4H-SiC (P63mc), As on Si's site next to a vacancy of Si by HSE06 (remark: As_Si–v_Si(+1) can rearrange into a lower defect; As_Si–v_Si can rearrange into a lower defect; another spin is within 0.1 eV) => defect magnetic moment μ in the q = +1 state 0 μ_B
bixbyite In2O3 (Ia-3, no. 206), Mg_In-V_In associate by HSE06 (remark: Mg_In–v_In(-4) may not be converged) => binding energy for n-type limit, EF = Ec (positive if bound) -1.04 eV
Y3Au3Sb4 (I-43d), Sn on Sb's site, in the growth that favours it most by r2SCAN with HSE06 band edges (remark: further charges may be stable) => charge-state +2 formation energy (EF at the VB maximum) 0.36 eV, charge-state +1 formation energy (EF at the VB maximum) 0.55 eV, charge-state 0 formation energy (EF at the VB maximum) 0.69 eV, charge-state -1 formation energy (EF at the VB maximum) 0.88 eV
NbAl (P4/nmm) by BLYP => DOS within ~0.2 eV of EF 0.773 states/eV per atom, average band velocity magnitude at EF 3.543 10⁵ m/s
Bi6CoO8(SO4)2 (C2) by r2SCAN+U => net spin moment 0.12 Bohr magnetons per atom
InAsO4·H2O (P-1), at 300 K by r2SCAN => phonon frequency below which 50% of the heat is carried 53 1/cm
tetragonal ordered ZnTe0.2Se0.8 (I-4m2, no. 119), F_Se center, 4f position, fractional coordinates 0, 0.5, 0.05 by r2SCAN with HSE06 band edges => (1+/1-) CTL above the VBM 1.61 eV, (1+/1-) CTL below the CBM 0.46 eV
TiAl(101)/Ta-ended TaN(10−11) (tungsten carbide type) interface by r2SCAN+rVV10 => interface spacing 2.30 angstrom
8H-ZnS (P63mc), +1.2% biaxial strain in the (11-20) plane by HSE06 => theoretical Eg (direct) 3.178 eV, strain-induced change in total energy 2.050 meV per atom, average in-plane normal stress (+ tensile, − compressive) 1.553 GPa [expt.: unstrained ZnS (8H, P63mc): band gap = 3.83 eV]
RbKFe2P2 (P4mm) by r2SCAN+rVV10 => crystallographic density Dx 3.03 g cm⁻³
monoclinic ordered Hf0.5Zr0.5VSe4 (C2/m, no. 12), 2D sheet, 1L by r2SCAN+D3(BJ) => cleavage energy 0.40 J m⁻²
Ba2La4Ti5O18 (R3m) by r2SCAN => conduction-band effective mass 2.20 m0
orthorhombic ordered LiTa0.5Nb0.5O3 (Imm2, no. 44) by RPA@r2SCAN => E_form -2.70 eV per atom
monoclinic CaPb2Br6 (C2/m, no. 12) by r2SCAN+rVV10 => theoretical band gap Eg 3.61 eV
orthorhombic KNb3O8 (Cmcm, no. 63) by r2SCAN => highest longitudinal-optic (LO) polar mode frequency 1000 1/cm
trigonal SrPtSbO6 (P312, no. 149), T = 300 K by r2SCAN (remark: metallic, and in good metals electrons carry most of the heat; the lattice part leaves out scattering by electrons, so may be too high) => grain-interior phonon thermal conductivity parallel to a at 100 nm grain size 4.7 W m⁻¹ K⁻¹, κL along b in a single 100 nm grain 4.7 W m⁻¹ K⁻¹, c-axis κph within one 100 nm crystallite 2.1 W m⁻¹ K⁻¹
NaDyNiWO6 (P21), (100) surface, ending in O over O, O and Dy, from the bulk band edges by HSE06 (remark: 4f levels left out) => E_vac − E_CBM 2.75 eV
orthorhombic Sc3InO (Cmcm, no. 63) by r2SCAN => imaginary part of the interband dielectric function at 3 eV 9.1, imaginary part of the interband dielectric function at 5 eV 6.9
tetragonal ordered Hf0.5Zr2.5In2 (P4/mmm, no. 123) by HSE06 => DOS within ~0.2 eV of EF 0.571 states/eV per atom
Mg5Ag3 (I4/mcm) by r2SCAN => density of electronic states at εF 0.17 per eV per atom
ScHfCuZn (P4mm) by r2SCAN => mean interband ε″ (800–2500 nm) 25
orthorhombic Sr2Mn2O5 (Ima2, no. 46) by r2SCAN+U shifted to the HSE06 gap => theoretical excess of the optical onset over the energy gap 0.11 eV, direct absorption coefficient at 589 nm 0.00 per μm, ideal solar conversion efficiency of a 0.5 micron thick PV cell without phonon-assisted absorption 18.0 %
tetragonal La2Sc2Sn2O (I4/mmm, no. 139) by r2SCAN => K0 75 GPa
orthorhombic RbNdF4 (Pnma, no. 62) by r2SCAN => density of states effective mass for electrons 0.63 m0, conduction-band effective DOS at room temperature 1.3e+19 cm⁻³, energy separation between the two lowest conduction bands 0.05 eV, mh 17 m0, hole DOS effective mass 20 m0, valence band effective density of states Nv at room temperature 2.3e+21 cm⁻³